Calculated properties

1. K4Cr4Te7Se (R3m): r2SCAN+rVV10 fit to orders, Monte Carlo TC (energy-mapping method) 381 K